Calculated properties

1. calcium selenide (CaSe) (R3m, #160): DFT-r2SCAN unit cell volume (hexagonal axes, 12 atoms) 319.1 Å³